compound  symmetry  theory  result
Ir$_2$Ca$_2$Ge  No. 12  r2SCAN meta-GGA  unit-cell volume (10 atoms) 210.0 Å³
ScI$_3$ (scandium iodide)  No. 194  HSE06+D3  volume of the conventional unit cell (Z = 2) 331.1 Å³
GaZn$_3$Pd$_3$Ba$_3$Si$_2$  No. 8  DFT (PBEsol)  cell volume (24 atoms) 555.0 Å³
stannite-type InZn$_2$CuSe$_4$  -  r²SCAN+rVV10  cell volume V (Z = 2) 372.8 Å³; volume per atom 23.30 Å³
half-Heusler InLiGe  No. 216  r2SCAN meta-GGA  unit cell volume (Z = 4) 252.4 Å³; volume per atom 21.03 Å³
ZnNi$_2$Mo  No. 123  r2SCAN meta-GGA  unit cell volume 48.91 Å³; number of formula units Z 1
LuNi4Cu3O12  Im-3  SevenNet-0 (machine-learned potential)  unit cell volume (40 atoms) 387.4 Å³; volume per atom 9.685 Å³
NiLa$_4$Sb$_5$  No. 25  r²SCAN+rVV10  unit-cell volume 2454 Å³; number of formula units Z 8
RbMnO$_4$ (rubidium permanganate)  No. 88  DFT (PBE)  unit-cell volume 451.4 Å³; number of formula units Z 4; volume per atom 18.81 Å³
Ta$_3$Sb$_2$  No. 166  r2SCAN meta-GGA  conventional cell volume (hexagonal axes, Z = 6) 634.5 Å³
RuCu$_2$S$_3$  No. 9  r²SCAN+rVV10  unit cell volume 415.7 Å³; number of atoms in the cell 24
SnSO4  Pnma  r²SCAN+rVV10  conventional cell volume (24 atoms) 331.4 Å³; volume per atom 13.81 Å³